At the PBE+D3(BJ) level, CsNiCl3-type cesium cadmium tribromide shows a cell volume of 346.6 Å³ and a number of atoms in the cell of 10.